First-principles data

[r²SCAN] Sc-Mo compound Sc4Mo3 (Cmme): unit cell volume = 566.4 Å³, number of atoms in the cell = 28, volume per atom = 20.23 Å³
[PBE+U] Gd-Co-Pb compound Gd2Co2Pb (P4/mbm): unit cell volume (Z = 2) = 213.9 Å³
[HSE06] Ta-Nb-Ir compound Ta2Nb2Ir5 (Immm): unit cell volume (18 atoms) = 282.1 Å³
[LDA] ZrNbSiGe (Pmm2): unit cell volume (8 atoms) = 133.7 Å³, volume per atom = 16.71 Å³
[r2SCAN+rVV10] cesium lead scandium oxide (CsPb5ScO12) (C2/m): unit cell volume = 1221 Å³, number of atoms in the cell = 76
[r²SCAN] Mg-Pd-Pb compound Mg2Pd5Pb (P4/mmm): unit cell volume (8 atoms) = 130.1 Å³
[LDA] Cd4As2Br3 (Pa-3): unit cell volume (72 atoms) = 1914 Å³, volume per atom = 26.59 Å³
[r2SCAN+rVV10] CuAsSe (Pbcn): unit cell volume = 1518 Å³, number of atoms in the cell = 72
[HSE06] copper tantalum vanadium selenide (Cu6TaVSe8) (P-4m2): unit cell volume = 370.8 Å³, number of atoms in the cell = 16, volume per atom = 23.18 Å³
[r²SCAN] Ba-Cu-Zn compound BaCuZn2 (Cmcm): unit cell volume = 363.6 Å³, number of atoms in the cell = 16
[r²SCAN] YClF2 (Cmcm): unit cell volume = 251.8 Å³, number of formula units Z = 4
[MS-PBEl] B2 RhAl: unit cell volume (2 atoms) = 26.55 Å³
[r²SCAN] potassium yttrium niobium oxide (K2YNb5O15) (Cmmm): unit cell volume = 616.9 Å³, number of formula units Z = 2
[PBEsol] spinel MnIn2O4: unit cell volume (Z = 8) = 726.8 Å³
[PBEsol] Ga3NAsSb (Cm): unit cell volume (Z = 2) = 237.4 Å³
[HSE06+D3] C4H9PO4Se (Pc): unit cell volume (38 atoms) = 429.5 Å³, volume per atom = 11.30 Å³
[PET-OMAD-S (machine-learned potential)] magnesium indium germanide (Mg4In4Ge) (Cm): unit cell volume (18 atoms) = 403.9 Å³
[rev-vdW-DF2] HgTeSe2 (C2/m): unit cell volume (8 atoms) = 220.1 Å³
[PBEsol] potassium sodium zinc telluride (KNaZnTe2) (I-4m2): unit cell volume (10 atoms) = 303.6 Å³, volume per atom = 30.36 Å³
[PET-OMat-S (machine-learned potential)] ZrSiCSn (P3m1) (remark: doubtful: the cell's symmetry or starting geometry may have kept it from a lower structure): unit cell volume (Z = 1) = 76.88 Å³, volume per atom = 19.22 Å³
[GFN1-xTB (tight binding)] Ge3C (R3m): unit cell volume (hexagonal axes, 12 atoms) = 223.3 Å³, volume per atom = 18.61 Å³
[PBEsol] half-Heusler ScPtBi: unit cell volume = 268.0 Å³, number of formula units Z = 4
[PBEsol] Fe3NiSi4 (R3): unit cell volume (hexagonal axes, 24 atoms) = 259.2 Å³, volume per atom = 10.80 Å³
[PBEsol] tantalum telluride (TaTe4) (P4/mcc): unit cell volume (10 atoms) = 287.4 Å³
[r2SCAN+rVV10] AgCuGa2Te2S2 (C2): unit cell volume = 381.1 Å³, number of formula units Z = 2
[BLYP] Nb-V compound NbV3 (Fm-3m): unit cell volume = 244.5 Å³, number of formula units Z = 4, volume per atom = 15.28 Å³
[LDA] MgSnAt4 (C2/m): unit cell volume = 465.1 Å³, number of formula units Z = 2
[HSE06] Al2SiSe (I-42d): unit cell volume = 373.5 Å³, number of atoms in the cell = 16
[PBEsol] Sr2GeO4 (P21/c): unit cell volume = 410.3 Å³, number of atoms in the cell = 28
[r²SCAN] YFeO2 (R-3m): unit cell volume (hexagonal axes) = 187.3 Å³, number of atoms in the cell = 12, volume per atom = 15.61 Å³
[MACE-MPA-0 (machine-learned potential)] rock-salt VN (Fm-3m): unit cell volume (8 atoms) = 67.40 Å³
[r2SCAN+rVV10] rubidium nickel aluminum silicide (Rb2NiAl4Si2) (I4/mmm): unit cell volume (Z = 2) = 395.6 Å³